DFT results

Li2 Ni3 Sb2 [R3m] / r2SCAN / average energy of a set of vacancies 0.56 eV
Hf1 Tc2 Ti1 [Fm-3m] / r2SCAN / average energy of a set of vacancies 2.21 eV
Ca2 Ge4 La1 [Immm] / r2SCAN / average energy of a set of vacancies 0.65 eV